Computed values

At the DFT-r2SCAN level, indium replacing germanium at the interface between NiGe(101) and Ge(111) (2D concentration of 1.79×10¹⁴ atoms per cm²) (remark: the Fermi level reaches a band edge; an idealized interface; this method failed its lab check) shows a change in n-type Schottky barrier height (doped − undoped) of 0.08 eV.

At the DFT-HSE06 level, interfacial Si occupying the Ga site at the Au(001)/GaAs(001) contact (2D concentration of 1.56×10¹⁴ atoms per cm²) (remark: a coarse k-mesh; a lone dopant may differ; an idealized interface; the same calculation in r2SCAN failed its lab check on Si and Ge) shows a change in n-type Schottky barrier height (doped − undoped) of -0.18 eV.

According to DFT-r2SCAN, tin replacing silicon at the interface between Ti₅Si₃(0001) and Si(111) (2D concentration of 1.95×10¹⁴ atoms per cm²) (remark: another sort of site lies lower; a lone dopant may differ; an idealized interface; this method failed its lab check) has a change in n-type Schottky barrier height (doped − undoped) of -0.11 eV.

At the DFT-r2SCAN level, carbon replacing silicon at the interface between TiSi(010) and Si(110) (2D concentration of 1.59×10¹⁴ atoms per cm²) (remark: another sort of site lies lower; an idealized interface; this method failed its lab check) shows a change in n-type Schottky barrier height (doped − undoped) of 0.04 eV.